Calculated properties

| crystal | symmetry | case | theory | remark | result |
|---|---|---|---|---|---|
| AsPO₅ | P2₁2₁2₁ | - | r²SCAN | - | electric field gradient Vzz at As 5.02 ×10²¹ V/m²; electric field gradient asymmetry η at the arsenic nucleus 0.71; As quadrupolar coupling constant CQ (absolute value) 37.8 MHz; As NQR frequency ν_NQR (highest line) 20.4 MHz; electric field gradient Vzz at P 1.42 ×10²¹ V/m²; electric field gradient asymmetry η at the phosphorus nucleus 0.62 |
| C₁₀H₆B₂F₄N₄ | C2/m | at 4 GPa | HSE06+D3(BJ) | - | computed band gap Eg 4.75 eV |
| CsHgBrCl₂ | P2₁/m | - | PET-MAD-S 1.6 (machine-learned potential) | - | mean atomic volume 41.9 Å3/atom |
| tin lead silicide Sn₂PbSi | P3m1 | - | PBEsol | - | softest optical mode frequency at q = 0 (negative if unstable) 20.48 cm⁻¹ |
| K₂ZnSn intermetallic | Cmcm | (100) facet | r²SCAN | - | surface ionization potential (IP) 1.83 eV |
| Mg₂ZnBi₂ intermetallic | Ibam | - | r2SCAN+rVV10 | without LO-TO splitting | maximum zone-center phonon frequency (no LO-TO splitting) 196 cm⁻¹ |
| C₈H₁₂Li₂N₂O₁₃ | P2₁/m | - | HSE06 | - | computed minimum vertical gap between the valence and conduction bands 4.12 eV; computed Eg (with SOC) 4.08 eV |
| lithium indium gallium fluoride LiInGa₂F₈ | P3̄ | - | r²SCAN | - | convex hull distance ΔE_hull 122 meV per atom; cohesive energy Ec 4.06 eV per atom; ρ 3.89 g/cm³ |
| U3NiRu2Al3 | P-62m | - | r²SCAN | - | DOS at the Fermi level 0.41 per eV per atom |
| Ti₂O(PO₄)₂ | P1̄ | lithium in an interstitial position | HSE06 | further charges may be stable | charge-state transition level (1+/0) referenced to the VBM 3.74 eV; charge-state transition level (1+/0) under the CBM 1.06 eV |
| Co10SiGe | C2/m | - | PBEsol | doubtful: it relaxed to a cell whose proportions differ from the given one's by over 8% | mean atomic volume 10.5 Å3/atom |
| Sc4FeRu | P4/mmm | - | r²SCAN | - | maximum integrated spin magnetization within an atomic sphere 1.86 Bohr magnetons |
| Cs4AuCuAs2 | C2/m | at 4 GPa | PBEsol | - | mean atomic volume 29.2 Å3/atom |
| MnBrF | P2₁/m | - | r2SCAN+U+rVV10 | - | Néel temperature 14 K; TMF 55 K; paramagnetic Curie temperature θp -36 K |
| Ba₂GeSb₄S₁₀ | P4₂/mbc | - | r2SCAN+rVV10 | - | one-dimensional r.m.s. amplitude of vibration of barium atoms at 0 K 0.044 Å; one-dimensional r.m.s. amplitude of vibration of germanium atoms at 0 K 0.043 Å; one-dimensional r.m.s. amplitude of vibration of antimony atoms at 0 K 0.043 Å; one-dimensional r.m.s. amplitude of vibration of sulfur atoms at 0 K 0.057 Å |
| YAlO3 | Pnma | Mg on Al's site | r2SCAN with HSE06 band edges | further charges may be stable | luminescence band width at 300 K for capture of an electron by the defect with charge 0 0.73 eV |